Ag5PdF8 in I-4; DFT (r2SCAN); number of electrons in occupied 4d states per Ag atom 9.8; DOS-weighted average of E − E_VBM over occupied Ag 4d states -1.66 eV; number of electrons in occupied 4d states per Pd atom 8.4; DOS-weighted average of E − E_VBM over occupied Pd 4d states -1.52 eV; number of electrons in occupied 2p states per F atom 5.6; DOS-weighted average of E − E_VBM over occupied F 2p states -4.13 eV
Ho2ZrS5 in Pnma; DFT (r2SCAN); electron Fröhlich coupling constant 1.19; polaronic binding energy of a conduction electron 44 meV; electron polaron effective mass 0.99 m_0; hole–LO-phonon Fröhlich coupling αh 0.993; E_bind of the hole polaron 37 meV; m_pol (holes) 0.67 m_0
MnNi7 in Fm-3m; DFT (r2SCAN); DOS at EF 0.92 per eV per atom
VTeS in C2/m; r²SCAN+rVV10; E_f -0.81 eV/atom
KSbO2 in C2/c, at T = 300 K; DFT (r2SCAN); phonon thermal conductivity 2.0 W/(m K); lattice thermal conductivity κl in the absence of isotopic disorder 2.0 W/(m K); polycrystalline lattice thermal conductivity (100 nm grain size) 1.5 W/(m K); phononic thermal diffusivity 1.1 mm²/s; isochoric volumetric heat capacity 1.86 MJ/(m³ K); heat-capacity-weighted relative anharmonic linewidth (% of phonon frequency) 4.8
La4AsTe2S in P2/m; r²SCAN+rVV10; ε′(633 nm) 2.8; imaginary permittivity ε″ at 633 nm 2.1
CdHg2ZnTe4 in Cm; SOGGA11-X; calculated band gap 2.25 eV
Sr2Sn(Se4)(OH)6·6H2O in P-1; r²SCAN+rVV10; elastic stiffness constant C45 1.0 GPa; elastic stiffness constant C46 -1.7 GPa; elastic stiffness constant C56 -1.1 GPa